Calculated properties

compound	space group	method	RI (long-wavelength limit)	high-frequency dielectric constant ε_∞	589 nm refractive index	static electronic birefringence	birefringence (λ = 589 nm)	Abbe's number
NiFr₆Si₂O₈	No. 2	r2SCAN+U shifted to the HSE06 gap	1.78	3.16	1.81	0.036	0.044	36